First-principles data

Compound & Space group & System & experiment & Theory & Remark & Result \\
\hline
amorphous Ge35Te65 & - & - & - & r2SCAN+rVV10 & a learned potential made the glass & vibrational entropy at 300 K 5.64 k_B per atom; zero-point energy 20.2 meV/atom \\
CrB4 & Immm & -1.6% biaxial strain in the (001) plane & - & PBEsol+DMFT & - & electronic heat capacity coefficient γ 1.045 mJ/(mol K²) \\
V$_2$CSn MAX phase & - & - & - & PBEsol+DMFT & - & electronic heat capacity coefficient γ 8.440 mJ/(mol K²) \\
tetragonal Al$_4$ZnAu$_3$Y$_2$ & No. 115 & - & - & r²SCAN & - & energy above hull 0.0 meV/atom; cohesive energy 4.16 eV/atom; states at Fermi level 0.38 per eV per atom; unenhanced Sommerfeld coefficient 8.9 mJ/(mol K²); density 8.15 g/cm³; formation energy with spin-orbit coupling -0.755 eV/atom \\
orthorhombic Ir$_5$NbZr$_6$ & No. 65 & - & - & r²SCAN & - & energy above hull 70 meV/atom; cohesive energy 7.13 eV/atom; states at Fermi level 0.50 per eV per atom; unenhanced Sommerfeld coefficient 14.3 mJ/(mol K²); density 12.3 g/cm³; formation energy with spin-orbit coupling -0.775 eV/atom \\
amorphous (ZnO)$_{0.806}$(WO$_3$)$_{0.147}$(Ga$_2$O$_3$)$_{0.047}$ & - & - & - & r2SCAN+rVV10 & a learned potential made the glass & vibrational entropy at 300 K 2.77 k_B per atom; zero-point energy 62.8 meV/atom \\
NbAuZn2 & Cmmm & - & - & PBEsol+DMFT & - & electronic heat capacity coefficient γ 3.828 mJ/(mol K²) \\
orthorhombic IrLa$_3$ & No. 63 & - & - & r²SCAN & - & energy above hull 49 meV/atom; cohesive energy 5.21 eV/atom; states at Fermi level 1.25 per eV per atom; unenhanced Sommerfeld coefficient 11.72 mJ/(mol K²); density 7.91 g/cm³; formation energy with spin-orbit coupling -0.473 eV/atom \\
tetragonal MoNbSnO$_6$ & No. 102 & - & - & r2SCAN+U & - & vibrational entropy (50 K) 7.2 J/(mol K); vibrational entropy (100 K) 33.3 J/(mol K); vibrational entropy (200 K) 99.0 J/(mol K); vibrational entropy (298 K) 159.3 J/(mol K); vibrational entropy (600 K) 292.5 J/(mol K); vibrational entropy (1000 K) 401.4 J/(mol K) \\
tetragonal Sn$_3$Pd$_4$YBa$_2$ & No. 115 & - & - & r²SCAN & - & energy above hull 68 meV/atom; cohesive energy 4.23 eV/atom; states at Fermi level 0.52 per eV per atom; unenhanced Sommerfeld coefficient 12.4 mJ/(mol K²); density 7.56 g/cm³; formation energy with spin-orbit coupling -0.792 eV/atom \\
MgZrCo & Cmcm & - & - & r²SCAN & - & energy above hull 83 meV/atom; cohesive energy 4.17 eV/atom; states at Fermi level 0.62 per eV per atom; unenhanced Sommerfeld coefficient 4.38 mJ/(mol K²); density 5.20 g/cm³ \\
cubic VSi$_2$ & No. 225 & - & VSi2 (P6222): Sommerfeld coefficient 6.06 mJ/(mol K²) (low-temperature specific heat) & PBEsol+DMFT & - & electronic heat capacity coefficient γ 14.763 mJ/(mol K²) \\
rhombohedral Cr$_9$Cu$_3$Se$_{16}$ & No. 160 & - & - & r²SCAN & - & energy above hull 8 meV/atom; cohesive energy 3.72 eV/atom; states at Fermi level 0.27 per eV per atom; unenhanced Sommerfeld coefficient 17.6 mJ/(mol K²); density 5.63 g/cm³ \\
monoclinic AuGeTe$_3$ & No. 12 & - & - & r2SCAN+rVV10 & - & energy above hull 67 meV/atom; cohesive energy 3.08 eV/atom; states at Fermi level 0.28 per eV per atom; unenhanced Sommerfeld coefficient 3.35 mJ/(mol K²); density 7.07 g/cm³; formation energy with spin-orbit coupling 0.001 eV/atom \\
orthorhombic Ru$_2$Mo$_2$W & No. 42 & - & - & PBEsol+DMFT & - & electronic heat capacity coefficient γ 13.785 mJ/(mol K²) \\
cubic Co$_4$HfSc & No. 216 & - & - & PBEsol, quasi-harmonic to first order, at constant pressure, with the electrons' part, if any & - & heat capacity at constant pressure at 300 K by PBEsol 145.8 J/(mol K) \\
SrOs4Sb12 & Im-3 & - & Sommerfeld coefficient 44 mJ/(mol K²) (filled skutterudite, C/T extrapolated to 0 K) & r²SCAN & - & energy above hull 0.0 meV/atom; cohesive energy 4.02 eV/atom; states at Fermi level 0.87 per eV per atom; unenhanced Sommerfeld coefficient 34.8 mJ/(mol K²); density 9.28 g/cm³; formation energy with spin-orbit coupling -0.202 eV/atom \\
orthorhombic InFeBa$_2$O$_5$ & No. 36 & - & - & r2SCAN+U & - & isochoric heat capacity (50 K) 45.9 J/(mol K); isochoric heat capacity (100 K) 99.0 J/(mol K); isochoric heat capacity (200 K) 162.0 J/(mol K); isochoric heat capacity (298 K) 189.9 J/(mol K); isochoric heat capacity (600 K) 214.2 J/(mol K); isochoric heat capacity (1000 K) 220.5 J/(mol K) \\
tetragonal SnNiCaGe$_2$ & No. 107 & - & - & PBEsol+DMFT & - & electronic heat capacity coefficient γ 5.040 mJ/(mol K²) \\
orthorhombic Ga$_3$Mg$_5$Ba & No. 63 & - & - & r²SCAN & - & energy above hull 24 meV/atom; cohesive energy 2.38 eV/atom; states at Fermi level 0.39 per eV per atom; unenhanced Sommerfeld coefficient 8.37 mJ/(mol K²); density 3.54 g/cm³ \\
tetragonal AlGaPd$_2$Sr & No. 129 & - & - & r²SCAN & - & energy above hull 36 meV/atom; cohesive energy 4.05 eV/atom; states at Fermi level 0.57 per eV per atom; unenhanced Sommerfeld coefficient 6.65 mJ/(mol K²); density 6.61 g/cm³ \\
ScNiSi & Pnma & - & - & r²SCAN & - & isochoric heat capacity (50 K) 10.5 J/(mol K); isochoric heat capacity (100 K) 34.8 J/(mol K); isochoric heat capacity (200 K) 59.1 J/(mol K); isochoric heat capacity (298 K) 66.9 J/(mol K); isochoric heat capacity (600 K) 72.6 J/(mol K); isochoric heat capacity (1000 K) 74.1 J/(mol K) \\
orthorhombic MoScGe & No. 62 & - & - & r²SCAN & - & energy above hull 0.0 meV/atom; cohesive energy 5.12 eV/atom; states at Fermi level 0.45 per eV per atom; unenhanced Sommerfeld coefficient 3.18 mJ/(mol K²); density 6.77 g/cm³ \\
cubic Mo$_2$TaTi & No. 225 & - & - & r²SCAN & - & energy above hull 56 meV/atom; cohesive energy 6.08 eV/atom; states at Fermi level 1.19 per eV per atom; unenhanced Sommerfeld coefficient 11.24 mJ/(mol K²); density 10.79 g/cm³; formation energy with spin-orbit coupling -0.106 eV/atom \\